Calculated properties

1. full-Heusler MnCo2Ge: r2SCAN meta-GGA rms vibrational amplitude of cobalt along a single axis at T = 298 K 0.061 Å, rms vibrational amplitude of manganese along a single axis at T = 298 K 0.059 Å, rms vibrational amplitude of germanium along a single axis at T = 298 K 0.061 Å
2. Cs2(N3)Br (P4/mbm): r2SCAN+rVV10 rms vibrational amplitude of cesium along a single axis at T = 298 K 0.156 Å, rms vibrational amplitude of nitrogen along a single axis at T = 298 K 0.164 Å, rms vibrational amplitude of bromine along a single axis at T = 298 K 0.160 Å